RbTbS₂ in R3̄m, (0001)-oriented surface, outermost layer a half-occupied layer of Rb, subsurface S / r²SCAN+rVV10 / outward displacement of the outermost Rb atoms relative to the slab centre -0.32 Å